Calculated properties

Compound	Symmetry	Case	Theory	Remark	Result
Al1 P1 Se1 Zn1	R3m, #160	P<sub>Se</sub> center	r²SCAN with HSE06 band edges	-	transition level above valence band (0/-1) 0.28 eV; transition level below conduction band (0/-1) 2.63 eV
Ba3 Mg1 O9 Sb2	P6<sub>3</sub>/mmc, #194	N<sub>O</sub> center, site multiplicity 6, Wyckoff letter h, frac. coords 0.52 0.04 0.25	HSE06	-	transition level above valence band (+1/0) 0.86 eV; transition level below conduction band (+1/0) 3.96 eV; transition level above valence band (0/-1) 2.03 eV; transition level below conduction band (0/-1) 2.79 eV
Au2 Ba1 S4 Sn1	C222<sub>1</sub>, #20	V<sub>Ba</sub> center	r²SCAN+rVV10 with HSE06 band edges	-	transition level above valence band (0/-1) 0.05 eV; transition level below conduction band (0/-1) 1.43 eV; transition level above valence band (-1/-2) 0.20 eV; transition level below conduction band (-1/-2) 1.28 eV
Bi2 Ge2 Se5	P-3m1, #164	V<sub>Se</sub> center, Wyckoff 2d, x = 1/3, y = 2/3, z = 0.41	DD-RSH-CAM	further charges may be stable; By its imaginary polar vibration the perfect crystal would distort at 0 K, and these numbers are for the undistorted form	transition level above valence band (+2/+1) 0.61 eV; transition level below conduction band (+2/+1) 0.01 eV
Hf1 Mg1 Mo1 O6	P4<sub>2</sub>nm, #102	V<sub>Hf</sub> center	r²SCAN with HSE06 band edges	further charges may be stable	transition level above valence band (+1/-4) 1.10 eV; transition level below conduction band (+1/-4) 1.97 eV
P4 Pr3 Rb3 S16	P-1, #2	Pr<sub>i</sub> center	HSE06	further charges may be stable; 4f levels left out	transition level above valence band (-1/-3) 3.09 eV; transition level below conduction band (-1/-3) 0.18 eV
Cd2 Mg2 Se1 Te3	C2, #5	V<sub>Mg</sub> center	r²SCAN+rVV10 with HSE06 band edges	further charges may be stable	transition level above valence band (+2/0) 0.42 eV; transition level below conduction band (+2/0) 1.90 eV; transition level above valence band (-1/-2) 1.22 eV; transition level below conduction band (-1/-2) 1.10 eV
Be1 Mg1 O2	Pna2<sub>1</sub>, #33	V<sub>Mg</sub> center	HSE06	-	transition level above valence band (-1/-2) 2.03 eV; transition level below conduction band (-1/-2) 4.53 eV
Mg2 S2 Se1 Zn1	Cmc2<sub>1</sub>, #36	F<sub>S</sub> center	HSE06	further charges may be stable	transition level above valence band (+1/-1) 2.97 eV; transition level below conduction band (+1/-1) 0.84 eV
CdGeP<sub>2</sub> chalcopyrite	-	Al<sub>Ge</sub> center	HSE06	-	transition level above valence band (0/-1) 0.02 eV; transition level below conduction band (0/-1) 1.65 eV
Ge1 O5 Sr3	P4/ncc, #130	Sb<sub>Ge</sub> center	DD-RSH-CAM	-	transition level above valence band (+1/-1) 3.93 eV; transition level below conduction band (+1/-1) 2.38 eV
monoclinic HfO2	P21/c	F on O's site next to N on O's site	PBE0	at or just beyond a band edge in HSE06	transition level above valence band (-1/-2) 6.21 eV; transition level below conduction band (-1/-2) 0.24 eV
wurtzite-stannite Cu<sub>2</sub>CdSiSe<sub>4</sub>	-	H<sub>i</sub> center	HSE06	-	transition level above valence band (+1/-1) 0.84 eV; transition level below conduction band (+1/-1) 0.73 eV
Ca3Al2P4	C2/c	P vacancy, site 8f at 0.16 0.09 0.94	HSE06	-	transition level above valence band (+3/+2) 0.09 eV; transition level below conduction band (+3/+2) 1.84 eV; transition level above valence band (+2/+1) 0.14 eV; transition level below conduction band (+2/+1) 1.79 eV; transition level above valence band (+1/0) 1.46 eV; transition level below conduction band (+1/0) 0.47 eV
Cu1 Se2 Y1	P2/m, #10	V<sub>Cu</sub> center	HSE06	-	transition level above valence band (0/-1) 0.03 eV; transition level below conduction band (0/-1) 1.58 eV
hexagonal antiperovskite Ba<sub>3</sub>SbN	-	Sb<sub>N</sub> center	HSE06	-	transition level above valence band (+2/0) 0.79 eV; transition level below conduction band (+2/0) 0.64 eV